At the r²SCAN+rVV10 level, KTl2NbO4 [Pmn2_1] shows an E_above_hull of 93 meV per atom, an atomisation energy per atom of 4.91 eV atom⁻¹, a crystal density of 5.83 g cm⁻³ and a formation energy E_f calculated with spin–orbit coupling (SOC) of -1.897 eV atom⁻¹.